First-principles data

ordered Mg0.4Zn0.6S0.6Se0.4 (R3m) was studied in r²SCAN, where its lowest Γ-point phonon frequency excluding acoustic modes (imaginary reported as negative) equals 35.77 cm⁻¹, its direction-averaged lattice contribution to the thermal conductivity at room temperature equals 9.956 W/m-K, its phonon thermal conductivity κ_ph in the plane normal to c at room temperature equals 11.71 W/m-K and its orientation-averaged phonon thermal conductivity at room temperature for isotopically pure material equals 10.39 W/m-K. Within r2SCAN+D3(BJ), Te2As2Se (R-3m) is found to have a lowest Γ-point phonon frequency excluding acoustic modes (imaginary reported as negative) of 51.82 cm⁻¹. Within r²SCAN, CuZn3Te4 (P-43m) (under biaxial strain of +1% in the (110) plane) is found to have a lowest Γ-point phonon frequency excluding acoustic modes (imaginary reported as negative) of 59.46 cm⁻¹. Ti2AlRh (P4/mmm) was studied in MACE-MPA-0 (machine-learned potential) (remark: doubtful: it relaxed to a cell whose proportions differ from the given one's by over 8%), where its lowest Γ-point phonon frequency excluding acoustic modes (imaginary reported as negative) equals 108.0 cm⁻¹. Within GGA-PBEsol, Zr2N (I41/amd) (+4.5% equibiaxial strain in (001), other strain components zero) is found to have a lowest Γ-point phonon frequency excluding acoustic modes (imaginary reported as negative) of 151.2 cm⁻¹. Within HSE, AuCrSe2 (R3m) is found to have a lowest Γ-point phonon frequency excluding acoustic modes (imaginary reported as negative) of -39.73 cm⁻¹. Within PBEsol+D3(BJ), ordered Cd0.25Mg0.75Se0.25Te0.75 (Amm2) is found to have a lowest Γ-point phonon frequency excluding acoustic modes (imaginary reported as negative) of 30.16 cm⁻¹, an average ε_∞ of 6.099 and an orientationally averaged refractive index in the long-wavelength limit of 2.470. Zr3InC (Pm-3m) was studied in PET-MAD-S 1.6 (machine-learned potential), where its lowest Γ-point phonon frequency excluding acoustic modes (imaginary reported as negative) equals 128.8 cm⁻¹.